DFT results

Crystal	Space group	Functional	avg. on-site spring constant k of Cu [N/m]	avg. on-site spring constant k of Co [N/m]	avg. on-site spring constant k of Sn [N/m]	avg. on-site spring constant k of S [N/m]
CuCo3Sn2S8	Imm2, No. 44	DFT-r2SCAN	65	168	196	157